Simulation summary

Within Stillinger-Weber (force field), Cd4S3Te [P3m1] is found to have a lowest optical phonon at the zone centre (negative if imaginary) of 49.64 cm⁻¹. CrMo₃Ru₂ [R3̄m, No. 166] was studied in MACE-MPA-0 (machine-learned potential), where its lowest optical phonon at the zone centre (negative if imaginary) equals 74.09 cm⁻¹. Within DFT (PBEsol), Cu₂ZnSiS₂Se₂ [Fmm2, No. 42] (P = 6 GPa) is found to have a lowest optical phonon at the zone centre (negative if imaginary) of 58.44 cm⁻¹. Within EAM (force field), CoPt₂Ni₂ [I4mm, No. 107] is found to have a lowest optical phonon at the zone centre (negative if imaginary) of 70.69 cm⁻¹. Within DFT (PBEsol), Ba2LaRuO6 [R-3] (remark: not the ground state; doubtful: two programs disagree under PBEsol) is found to have a lowest optical phonon at the zone centre (negative if imaginary) of 41.72 cm⁻¹. Cu₂AlBSe₄ [I4̄, No. 82] was studied in SevenNet-l3i5+D3(BJ) (machine-learned potential), where its lowest optical phonon at the zone centre (negative if imaginary) equals 50.58 cm⁻¹. Within DFT-LDA, CsAgS [P6₃/mmc, No. 194] is found to have a lowest optical phonon at the zone centre (negative if imaginary) of 50.40 cm⁻¹. Within DFT (PBEsol), Ba₂OsH₆ [Fm3̄m, No. 225] is found to have a lowest optical phonon at the zone centre (negative if imaginary) of 99.13 cm⁻¹. MgAl₃O [Pm3̄m, No. 221] was studied in MACE-MPA-0 (machine-learned potential), where its lowest optical phonon at the zone centre (negative if imaginary) equals -113.3 cm⁻¹. Within r²SCAN+D3(BJ), sulfur mononitride (NS) [P2₁/c, No. 14] (P = 6 GPa) (remark: doubtful: a label or description may not fit the structure that was computed) is found to have a lowest optical phonon at the zone centre (negative if imaginary) of 129.8 cm⁻¹. D022-Mn₃Ga [I4/mmm, No. 139] (-2% strain applied along the [001] axis) was studied in PET-OMat-S (machine-learned potential), where its lowest optical phonon at the zone centre (negative if imaginary) equals 179.6 cm⁻¹. La₂ScSbTe₆ [Cm, No. 8] was studied in MACE-MPA-0+D3(BJ) (machine-learned potential), where its lowest optical phonon at the zone centre (negative if imaginary) equals 38.50 cm⁻¹. Sn₃Pb₃S₂Se₄ [C2, No. 5] ((010) plane strained biaxially by +1%) was studied in N12, where its lowest optical phonon at the zone centre (negative if imaginary) equals -43.08 cm⁻¹. SrAgLiGe₂ [I4̄m2, No. 119] was studied in DFT (PBEsol), where its lowest optical phonon at the zone centre (negative if imaginary) equals 81.90 cm⁻¹. Sn₂Ge₃C [P3m1, No. 156] ((101̄0) plane strained biaxially by -1.2%) was studied in MACE-MPA-0 (machine-learned potential), where its lowest optical phonon at the zone centre (negative if imaginary) equals 40.36 cm⁻¹. Within r2SCAN meta-GGA, Cd₂HgZn₃Se₆ [P3m1, No. 156] is found to have a lowest optical phonon at the zone centre (negative if imaginary) of 19.81 cm⁻¹, a mean lattice thermal conductivity at 300 K of 1.945 W/(m K), a lattice thermal conductivity across the c axis at 300 K of 2.402 W/(m K) and a mean lattice thermal conductivity at 300 K with a single isotope of each element of 1.983 W/(m K). full-Heusler TiFe2Ge [Fm-3m] was studied in HSE06 hybrid DFT, where its lowest optical phonon at the zone centre (negative if imaginary) equals 249.7 cm⁻¹. FePt₅ [Cmmm, No. 65] was studied in HISS, where its lowest optical phonon at the zone centre (negative if imaginary) equals 100.5 cm⁻¹. Within DFT (PBEsol), Sr₂Y₂LiAgSe₆ [Amm2, No. 38] is found to have a lowest optical phonon at the zone centre (negative if imaginary) of 38.30 cm⁻¹, a mean electronic relative permittivity of 7.172 and a long-wavelength refractive index (mean over directions) of 2.678. Ni₂CuAl [I4/mmm, No. 139] ((001) plane strained biaxially by -0.5%) was studied in r2SCAN meta-GGA, where its lowest optical phonon at the zone centre (negative if imaginary) equals 200.3 cm⁻¹. Within r2SCAN meta-GGA, EuP2O4I [P4/mmm] is found to have a lowest optical phonon at the zone centre (negative if imaginary) of -508.6 cm⁻¹. Within r2SCAN meta-GGA, Sr₂LaTaSe₆ [R3̄, No. 148] (at the lattice parameters of Ba₂LaTaSe₆) is found to have a lowest optical phonon at the zone centre (negative if imaginary) of 28.00 cm⁻¹. TiNiCuIn [F4̄3m, No. 216] was studied in HSEsol, where its lowest optical phonon at the zone centre (negative if imaginary) equals 140.6 cm⁻¹. WO3 [Pm-3m] (+4.5% shear strain between [001] and [110]) was studied in DFT-LDA, where its lowest optical phonon at the zone centre (negative if imaginary) equals -255.0 cm⁻¹. In2GaBSb4 [Pmm2] was studied in PET-OMAD-S (machine-learned potential), where its lowest optical phonon at the zone centre (negative if imaginary) equals 39.31 cm⁻¹. SrLiSb [P-6m2] (on the lattice of SrLiBi) was studied in HISS+SOC, where its lowest optical phonon at the zone centre (negative if imaginary) equals 77.28 cm⁻¹. CaGe₄O₉ [C2, No. 5] was studied in r2SCAN meta-GGA, where its lowest optical phonon at the zone centre (negative if imaginary) equals 102.1 cm⁻¹, its mean electronic relative permittivity equals 3.275 and its long-wavelength refractive index (mean over directions) equals 1.810. LiPd₂In [Fm3̄m, No. 225] was studied in HSE06 hybrid DFT, where its lowest optical phonon at the zone centre (negative if imaginary) equals 116.7 cm⁻¹. Zn₂Cu [P4/nmm, No. 129] ((001) plane strained biaxially by -1.2%) was studied in HISS, where its lowest optical phonon at the zone centre (negative if imaginary) equals 82.77 cm⁻¹. WPt₅Al₄ [P4/mmm, No. 123] was studied in DFT (PBEsol), where its lowest optical phonon at the zone centre (negative if imaginary) equals 34.32 cm⁻¹. Within PET-OMat-S+D3(BJ) (machine-learned potential), cubic indium nitride ((001) plane strained biaxially by +1.6%) is found to have a lowest optical phonon at the zone centre (negative if imaginary) of 431.7 cm⁻¹. Ge₂Y₂S₅ [P3̄m1, No. 164] (at the lattice parameters of Ge₂Bi₂S₅) was studied in DFT-LDA, where its lowest optical phonon at the zone centre (negative if imaginary) equals -65.21 cm⁻¹.